Computed values

Mg2CrWO6 (P21/c) by r2SCAN+U => bulk modulus B 197 GPa